DFT results

ScGe [Cmcm] / DFT-PBEsol / lowest zone-center optical phonon frequency (negative if imaginary): 113.8 1/cm / electron-phonon coupling strength λ: 0.243 / mean free path of electrons at room temperature: 8.733 nm
Ag2Mo2O5(SeO3)2 [C2/c] / DFT-r2SCAN / EFG tensor eigenvalue Vzz for Mo: -7.25 ×10²¹ V/m² / EFG asymmetry parameter η at the Mo site: 0.53 / magnitude of CQ(Mo): 3.86 MHz / highest Mo NQR frequency: 1.10 MHz / EFG tensor eigenvalue Vzz for Se: -35.8 ×10²¹ V/m² / EFG asymmetry parameter η at the Se site: 0.12
tetragonal LaOF(100)/orthorhombic BaPbO3(001) stack / r2SCAN+rVV10 with HSE06 band edges / Ev(film) - Ev(substrate): 0.31 eV / Ec(film) - Ec(substrate): 6.19 eV
film of orthorhombic BaSi2O5(100) on trigonal CaI2(0001) / r2SCAN+rVV10 / work of separation: 0.199 J m-2 / shortest interatomic distance across the interface: 3.42 Å / interfacial dipole: -0.101 eV
Ca2Ru3CuGe4 [P-4m2] / DFT-r2SCAN / bulk modulus K: 102 GPa
Ca4Ir4RuAu3 [P2/m] / DFT-r2SCAN / density: 11.90 g/cm3 / mean nearest-neighbour distance: 2.796 Å / lattice parameter a: 5.508 Å / cell length b: 5.381 Å / c lattice constant: 7.630 Å / conventional unit-cell parameter β: 91.16 deg
Ti6Y2N [P-3m1] / TM (remark: doubtful: it includes the strain energy of another functional's geometry) / E_f: -0.29 eV per atom
C9H18AgClN6S3 [R3c] / DFT-HSE06 / calculated lowest direct bandgap: 4.52 eV / calculated band gap with SOC: 4.48 eV
AgZnInTe3 [Cm], nitrogen at the tellurium position (NTe), 2a (0.17, 0, 0.94), allowed μi giving the lowest defect ΔHf / r2SCAN+rVV10 with HSE06 band edges / formation energy E_f of the defect with charge 0 for a Fermi level at the top of the valence band: 3.10 eV / formation energy E_f of the defect with charge -1 for a Fermi level at the top of the valence band: 3.13 eV
Y8CoAl7W8O48 [P1] / r2SCAN+rVV10 / magnetic moment: 0.00 μB per atom
SrMo2(PO4)3 [P-1] / r2SCAN+U / calculated volume deformation potential of the minimum direct band gap: -1.92 eV / d ln μ/d ln V of the magnetic moment μ: 0.00 / bulk modulus of elasticity: 51.3 GPa
C18H18Bi2Br6S4 [P-1] / r2SCAN+rVV10 / EFG tensor eigenvalue Vzz for Bi: -12.0 ×10²¹ V/m² / EFG asymmetry parameter η at the Bi site: 0.14 / magnitude of CQ(Bi): 122 MHz / highest Bi NQR frequency: 20.3 MHz
LiNiCl4 [P-1] / r2SCAN+U+rVV10 shifted to the HSE06 gap / zero-frequency electronic refractive index: 2.39 / optical permittivity ε_opt: 5.71 / optical constant n at 589 nm: 2.33 / long-wavelength refractive-index anisotropy: 0.691 / optical anisotropy Δn (589 nm): 1.351 / direct-transition absorption onset at α = 1 × 10⁴ cm⁻¹: 1.58 eV
CoIn2Sn [Cmcm] / r2SCAN + spin-orbit coupling / Co orbital moment for magnetization along the a axis: 0.041 μ_B / orbital magnetic moment of cobalt with spins along the b axis: 0.031 μ_B
Ca3Y2Si3O12 [Ia-3d] / DFT-r2SCAN / mean onsite force constant of the calcium atoms: 115 N/m / mean onsite force constant of the yttrium atoms: 287 N/m / mean onsite force constant of the silicon atoms: 676 N/m / mean onsite force constant of the oxygen atoms: 264 N/m
TlFeBr4 [Pnna], (001) surface, 15.2 Å film / HISS (remark: not the ground state) / surface EA: 4.74 eV
Bi2O2Te [I4/mmm], under biaxial strain of +1.6% in the (100) plane / SCAN+rVV10 / mean atomic volume: 20.5 Å^3/atom
K5O2Cl [I4/mcm] / DFT-r2SCAN / E_f: -1.40 eV per atom
YRhGe2 (001) [Immm] / DFT-r2SCAN / work function Φ: 2.79 eV
a-Ge-S-Se (37 at.% S and 14 at.% Se, balance Ge) / r2SCAN+rVV10 (remark: a learned potential made the glass; this method failed its lab check; its conductivities tend to be low) / thermal conductivity (Allen-Feldman, 300 K): 0.235 W/(m K) / thermal diffusivity coefficient at room temperature: 0.150 mm²/s
MgCu2SiSSe3 [Cm], +1.6% biaxial strain in the (001) plane / DFT-PBEsol / calculated minimum direct energy gap: 0.948 eV
CsMgVCl6 [C2] / r2SCAN+U+rVV10 / EFG tensor eigenvalue Vzz for Cs: -8.16 ×10²¹ V/m² / EFG asymmetry parameter η at the Cs site: 0.03 / magnitude of CQ(Cs): 0.676 MHz / highest Cs NQR frequency: 0.145 MHz / EFG tensor eigenvalue Vzz for Mg: 0.174 ×10²¹ V/m² / EFG asymmetry parameter η at the Mg site: 0.64
ZnSiO3 [Pnc2] / rigid-ion Morse (force field) / lowest zone-center optical phonon frequency (negative if imaginary): -125.2 1/cm
Na2SrUTe4 [I-4m2] / r2SCAN+rVV10 / mh* (ab plane): 3.1 m0 / hole effective mass along the c axis: 15 m0